O-vacancy-assisted migration of O-site F in monoclinic zirconia (q = +3) was studied in RPA+ on HSE06's orbitals (remark: The guest and the vacancy have formal charges of one sign, so they may repel, and be kept together only by the definition; this method missed its lab check), where its Em in the (1 0 0) plane equals 1.30 eV. Co diffusing interstitially in garnet YAG (q = +3, unpaired electrons: 4) was studied in RPA+ on r2SCAN's orbitals (remark: this method missed its lab check), where its ΔEm for three-dimensional migration equals 1.06 eV. Within CCSD(T) embedded in RPA+, Cr migration by the interstitial mechanism in BAs (zinc-blende, charge 0) (remark: At the highest saddle the closed shell isn't the lowest electronic state; If the spin changes on the way, to 4 unpaired electrons, the barrier in r2SCAN could be as low as 1.86 eV; If the spin changes on the way, to 4 unpaired electrons, the barrier in HSE06 could be as low as 1.51 eV; If the spin changes on the way, to 2 unpaired electrons, the barrier in r2SCAN in the smaller cell could be as low as 2.58 eV; HSE06's own value at that k-point differs by 0.35 eV from that with the cell's usual sampling, so the defect's levels disperse or its state differs; The region's orbitals weren't clearly set apart from the rest in both structures, so the two regions may not be alike; The program warned of embedding_open_shell_cut; this method missed its lab check) is found to have a ΔEm for three-dimensional migration of 3.44 eV. Vanadium diffusing interstitially in diamond-cubic silicon (q = 0, unpaired electrons: 1) was studied in RPA+ on HSE06's orbitals (remark: If the spin changes on the way, to 5 unpaired electrons, the barrier in r2SCAN could be as low as 1.18 eV; In HSE06 the form with 5 unpaired electrons is 0.09 eV lower, and its own barrier is 1.00 eV; If the spin changes on the way, to 3 unpaired electrons, the barrier in r2SCAN could be as low as 1.38 eV; If the spin changes on the way, to 3 unpaired electrons, the barrier in HSE06 could be as low as 1.12 eV), where its ΔEm for three-dimensional migration equals 1.77 eV. C diffusing interstitially in bixbyite scandium oxide (q = +4) was studied in HSE06 (remark: this method missed its lab check), where its ΔEm for three-dimensional migration equals 1.94 eV. I vacancy hopping in rock-salt lithium iodide (q = +1) was studied in RPA+ on r2SCAN's orbitals, where its migration energy for a nearest-neighbour jump of 4.26 Å equals 0.69 eV. Within RPA+ on HSE06's orbitals, Ni diffusing interstitially in zinc-blende ZnTe (q = 0) (remark: this method missed its lab check) is found to have a ΔEm for three-dimensional migration of 0.40 eV. Within RPA+ on HSE06's orbitals, Cl migration by the interstitial mechanism in MoS2 (bulk 2H, charge -1) (remark: r2SCAN's barrier changed by -0.26 eV from the smaller supercell to the larger, so it may not be converged in the cell's size; r2SCAN's value in the smaller cell, where this and the later corrections are taken, differs from the larger cell's by 0.25 eV; The program warned of gap_may_close; this method missed its lab check) is found to have an Em in the (0 0 1) plane of 1.25 eV. Within HSE06, As diffusing interstitially in diamond-cubic germanium (q = 0, unpaired electrons: 1) is found to have a ΔEm for three-dimensional migration of 0.12 eV. Ga-vacancy-assisted migration of Ga-site Si in β-gallium oxide (q = -2) was studied in RPA+ on HSE06's orbitals (remark: r2SCAN's barrier changed by +0.40 eV from the smaller supercell to the larger, so it may not be converged in the cell's size; this method missed its lab check), where its Em in the (1 0 0) plane equals 3.17 eV. I vacancy hopping in rock-salt sodium iodide (q = +1) was studied in RPA+ on r2SCAN's orbitals, where its migration energy for a nearest-neighbour jump of 4.57 Å equals 0.77 eV. Ru migration by the interstitial mechanism in SrTiO3 (tetragonal, charge +4, unpaired electrons: 2) was studied in RPA+ on HSE06's orbitals (remark: The search reached its limit of time before it had tried every likely hop, so a lower path is likelier than usual; The test that the top is a first-order saddle didn't settle; this method missed its lab check), where its ΔEm for three-dimensional migration equals 0.51 eV.